r2SCAN+U+rVV10 gives TiCu₂F₈ in C2/m a net magnetic moment μ of 0.0 μB/atom.